Na3(BF4)I2 (P-421m) was studied in DFT (PBE), where its net moment per formula unit equals 0.00 μB.